First-principles data

formula  space group  theory  DD-r²SCANH direct–fundamental gap difference E$_{g}$,dir − E$_{g}$ [eV]
gallium orthotantalate  Pc, no. 7  DD-r2SCANH with spin-orbit coupling  0.03
CsNbO$_{2}$F$_{2}$  P4/mmm, no. 123  DD-r2SCANH with spin-orbit coupling  0.99
ZnInPS  Pmn2$_{1}$, no. 31  DD-r2SCANH with spin-orbit coupling  0.00
TlPt$_{2}$S$_{3}$  P$\bar{3}$m1, no. 164  DD-r2SCANH with spin-orbit coupling  0.12
tricadmium tellurate  P2$_{1}$/c, no. 14  DD-r2SCANH with spin-orbit coupling  0.00
KAu(IO3)4  P1  DD-r2SCANH with spin-orbit coupling  0.04
LiSbS$_{2}$  Pnma, no. 62  DD-r2SCANH with spin-orbit coupling  0.00
MgBeIn$_{2}$Te$_{5}$  P1, no. 1  DD-r2SCANH with spin-orbit coupling  0.00
NaTlO  P2$_{1}$/m, no. 11  DD-r2SCANH with spin-orbit coupling  0.94
Sr$_{2}$TaN$_{3}$  Cmc2$_{1}$, no. 36  DD-r2SCANH with spin-orbit coupling  0.04
CsSn$_{2}$Cl$_{5}$  I4/mcm, no. 140  DD-r2SCANH with spin-orbit coupling  0.10
RbKTa2O6  Cm  DD-r2SCANH with spin-orbit coupling  0.35
ordered Ga$_{0.5}$Al$_{1.5}$O$_{3}$  R3, no. 146  DD-r2SCANH with spin-orbit coupling  0.06
MoO3·H2O  Cm  DD-r2SCANH with spin-orbit coupling  1.21
Lu$_{3}$TaO$_{7}$  C222$_{1}$, no. 20  DD-r2SCANH with spin-orbit coupling  0.13
barium hexafluorohafnate  R$\bar{3}$, no. 148  DD-r2SCANH with spin-orbit coupling  0.00